Calculated properties

We ran DFT (r2SCAN) on FeAgZn2 intermetallic [P4/mmm, No. 123] and found that its compression modulus is 118 GPa.
When NiPd2Au intermetallic [P4/mmm, No. 123] is calculated with DFT (PBEsol), the compression modulus is 198 GPa.
When strontium silver arsenide (Sr2AgAs) [R-3m, No. 166] is calculated with MACE-MPA-0 (machine-learned potential), the compression modulus is 27 GPa.
When Ge4SeTe3 [Pm] is calculated with DFT (PBEsol), the compression modulus is 45 GPa.
When magnesium zinc cadmium sulfide (Mg2ZnCdS4) [I-4, No. 82] is calculated with DFT (PBEsol), the compression modulus is 64 GPa.
When barium indium fluoride (BaInF5) [Immm, No. 71] is calculated with DFT (r2SCAN), the compression modulus is 57 GPa.
We ran DFT (r2SCAN) on Ba3Au3Ga intermetallic [C2/m, No. 12] and found that its compression modulus is 32 GPa.
When Ni(ClO4)Cl [C2/c, No. 15] is calculated with r2SCAN+U, the compression modulus is 38 GPa.